Computed values

Formula  Space group  Theory  Remark  Result
Bi2ZnY6  P-62m  r²SCAN+rVV10  -  cell volume 257.2 Å³; number of atoms in the cell 9
PtPd3CoCu5  Pmm2  PBEsol  -  cell volume (10 atoms) 126.9 Å³
CrCuNa2F6  Pnnm  PBE+U  -  cell volume (20 atoms) 279.4 Å³; volume per atom 13.97 Å³
FeLi3O4  Cmmm  r²SCAN+U  -  cell volume (Z = 2) 129.3 Å³
BiGaSrBa5O2  Pmm2  PBE  -  cell volume 319.7 Å³; number of atoms in the cell 10; volume per atom 31.97 Å³
CsCl  P63/mmc  PET-OMat-S (machine-learned potential)  -  cell volume (Z = 2) 177.2 Å³
Al3In2Sc2N7  R3m  PBEsol  -  cell volume (hexagonal axes) 435.1 Å³; number of formula units Z 3
tetragonal CrB  -  r²SCAN  -  cell volume (Z = 8) 131.8 Å³
stannite CdCu2GeSe4  I-42m  HSE06  -  cell volume (16 atoms) 374.6 Å³
MoH2  Fm-3m  PET-MAD-S 1.6 (machine-learned potential)  -  cell volume (Z = 4) 84.78 Å³; volume per atom 7.065 Å³
Al4Pt3IrSr2  P-4m2  r²SCAN+SOC  -  cell volume (10 atoms) 193.2 Å³; volume per atom 19.32 Å³
Sn2Cd2Mg2Se5S  Cm  r²SCAN+D3(BJ)-ATM  -  cell volume (24 atoms) 550.2 Å³
Au3LiNa2C6  R32  SevenNet-l3i5+D3(BJ) (machine-learned potential)  -  cell volume (hexagonal axes, Z = 3) 660.9 Å³
InCuAuZr  F-43m  PBEsol  -  cell volume (16 atoms) 281.7 Å³
ordered GaP0.5As0.5  P3m1  PBEsol  -  cell volume (12 atoms) 256.0 Å³
TaP  Fm-3m  HSE06  -  cell volume 127.0 Å³; number of atoms in the cell 8
C7H10N2O2  P-1  rVV10  doubtful: two programs disagree under rVV10  cell volume (Z = 2) 346.4 Å³
AlGa2BSb4  I-42m  r²SCAN-L  -  cell volume (Z = 2) 415.5 Å³
AlSrGeN3  Cc  r²SCAN+rVV10  -  cell volume 313.9 Å³; number of formula units Z 4; volume per atom 13.08 Å³
V2Co  I4/mcm  PBEsol  -  cell volume (12 atoms) 146.3 Å³
InGaAl4N2As4  C2/m  r²SCAN  -  cell volume (24 atoms) 369.9 Å³
MoNb2SiGe5  C2  PBEsol  -  cell volume 274.9 Å³; number of atoms in the cell 18; volume per atom 15.27 Å³
CdBiAgSe3  P3m1  r²SCAN+rVV10  -  cell volume 143.9 Å³; number of atoms in the cell 6
CSi7  I-42m  PBEsol  -  cell volume (16 atoms) 272.5 Å³
C13H9BCl3N  P-1  r²SCAN+rVV10  -  cell volume (54 atoms) 599.4 Å³
Sn2Os  Cmce  r²SCAN  -  cell volume (48 atoms) 1003 Å³
SrZnGa2  Cmcm  PBEsol  -  cell volume 329.1 Å³; number of atoms in the cell 16
AlGaAsSb  Pmm2  SevenNet-0+D3(BJ) (machine-learned potential)  -  cell volume 102.7 Å³; number of formula units Z 1; volume per atom 25.67 Å³
TiCoNiGe  F-43m  r²SCAN  -  cell volume 198.4 Å³; number of atoms in the cell 16
OsRbCl6  F-43m  r²SCAN+rVV10  -  cell volume (Z = 4) 935.0 Å³
CaScCF  R3m  r²SCAN  -  cell volume (hexagonal axes, 24 atoms) 397.9 Å³
ordered PtTe0.5Se1.5  P3m1  r²SCAN  -  cell volume (6 atoms) 146.1 Å³; volume per atom 24.35 Å³